First-principles data

formula	space group	theory	remark	total magnetic moment [μB/formula unit]
TlIn3Br4	Pmmn	optB86b-vdW	-	0.00
Gd2Fe14Al3	R-3m	PBE+U	another spin order may be lower	14.02
IrNi	P-3m1	LDA	doubtful	0.05
SrGaSn	P6_3mc	GGA-PBE	-	0.00
AgS	P6_3/mmc	r²SCAN	-	0.00
Mn2CoPd3	Cmmm	GGA-PBEsol	another spin order may be lower	10.21
TlFe2Cl8	C2/m	r2SCAN+U+rVV10	-	0.00
Zn10Si9As4P12Te4	I-4	r2SCANh	-	0.00
Sr6Nb4O15	C2/c	r²SCAN	-	0.00
Zr5Al4	P6_3/mcm	r²SCAN	the magnetic order is undecided	0.00
ice XI (water)	-	r2SCAN+rVV10	-	0.00
Na2TiTaAl4	P4/mmm	r²SCAN	-	0.00
Lu3Sc2Ga3O12	Ia-3d	r²SCAN	-	0.00
MoPt2Se4Te2	P-3m1	r2SCAN+rVV10	another spin order may be lower	2.45
neodymium tantalate (NdTaO4)	P2_1/c	r²SCAN	4f moments left out	0.00
FeCo4As4	I4/m	r²SCAN	-	8.00